cubic S₄TaTl₃ (P4̄3m); HSEsol; cell volume V (Z = 1): 277.4 Å³
orthorhombic Hf₃O₈Ti (Pmm2); PET-MAD-S 1.6 (machine-learned potential); cell volume V (12 atoms): 130.7 Å³; volume per atom: 10.89 Å³
monoclinic InNTi₄ (C2/m); DFT (r2SCAN); unit cell volume: 185.3 Å³; number of atoms in the cell: 12
monoclinic Al₂As₂GaIn₃P₄ (Cm); DFT-PBEsol; unit-cell volume: 564.4 Å³; number of atoms in the cell: 24; volume per atom: 23.52 Å³
Bi2TiO5 (Cmc21); DFT (r2SCAN); unit-cell volume (32 atoms): 496.6 Å³
orthorhombic AlFe₂V (Cmcm); DFT (r2SCAN); unit cell volume (16 atoms): 181.6 Å³; volume per atom: 11.35 Å³
rhombohedral GeMg₂O₆Si (R3); DFT (LDA); unit cell volume (hexagonal axes, 30 atoms): 271.5 Å³
monoclinic Mn₈Nb₃Zr (Cm); DFT (r2SCAN); unit cell volume (Z = 2): 363.8 Å³
tetragonal HgSSe₄Zn₄ (I4̄m2); GAM; volume of the conventional unit cell: 507.6 Å³; number of atoms in the cell: 20
tetragonal BaSr₂Y (P4/mmm); hybrid DFT (HSE06); volume of the unit cell: 202.8 Å³; number of formula units Z: 1; volume per atom: 50.69 Å³
trigonal Al₃Ba₂InO₈ (P3); MACE-MPA-0 (machine-learned potential); cell volume (14 atoms): 231.5 Å³
Ca2H2S3 (R-3m); DFT (r2SCAN); unit cell volume (hexagonal axes, Z = 3): 426.1 Å³
orthorhombic FeNi₅Pt (Imm2); SevenNet-0 (machine-learned potential); unit cell volume (Z = 2): 164.1 Å³
orthorhombic GePd₂Si (Pmn2₁); PET-OMat-S (machine-learned potential); conventional cell volume: 126.7 Å³; number of atoms in the cell: 8
monoclinic Ag₅Al₂ (C2/c); PET-OMAD-S (machine-learned potential); unit cell volume (Z = 4): 452.5 Å³
monoclinic Cs₃F₆La (C2/m); DFT (r2SCAN); cell volume V: 512.0 Å³; number of atoms in the cell: 20
trigonal CdSSeZn (P3m1); PET-MAD-S 1.6 (machine-learned potential); unit-cell volume (12 atoms): 288.5 Å³
tetragonal ClInO₄Sb₂ (P4/mmm); SevenNet-l3i5 (machine-learned potential); cell volume (8 atoms): 125.8 Å³; volume per atom: 15.72 Å³
rhombohedral FK₃Te (R3̄m); PET-MAD-S 1.6 (machine-learned potential); cell volume V (hexagonal axes, 15 atoms): 429.4 Å³; volume per atom: 28.63 Å³
AgAuAlGaSe4 (I-4); DFT (r2SCAN); volume of the unit cell: 392.5 Å³; number of formula units Z: 2
tetragonal CFe₄VZn₃ (P4/mmm); DFT-PBE; unit cell volume (9 atoms): 106.5 Å³
hexagonal Bi₂FeRb₄ (P6₃/mmc); DFT-PBE; unit-cell volume (14 atoms): 655.8 Å³; volume per atom: 46.84 Å³
monoclinic P₂Ru₂TiW (P2₁/m); DFT (r2SCAN); volume of the conventional unit cell (12 atoms): 162.6 Å³
orthorhombic Au₂NbTaZr (Cmcm); DFT-PBEsol; cell volume V (20 atoms): 360.6 Å³
hcp Sn; optB88-vdW; unit cell volume (2 atoms): 55.98 Å³
cubic Br₆FeK₂Na (Fm3̄m); hybrid DFT (HSE06) (remark: not the ground state); conventional cell volume (Z = 4): 1266 Å³
orthorhombic B₂CsO₆Ta (Pmn2₁); r²SCAN+rVV10; unit-cell volume (20 atoms): 288.0 Å³
Cs3Sr4F12 (Im-3); DFT (r2SCAN); cell volume (38 atoms): 868.7 Å³
trigonal Al₆BN₈Sc (P3m1); PET-OMat-S (machine-learned potential); cell volume V (16 atoms): 169.0 Å³
tetragonal C₂GeW (P4̄m2); SCAN; unit cell volume (4 atoms): 51.40 Å³
rhombohedral At₂Ge (R3̄m); r²SCAN+rVV10; unit-cell volume (hexagonal axes): 342.2 Å³; number of formula units Z: 3; volume per atom: 38.02 Å³
trigonal C₂S₂ScY₃ (P3m1); optB88-vdW; conventional cell volume: 145.2 Å³; number of formula units Z: 1; volume per atom: 18.15 Å³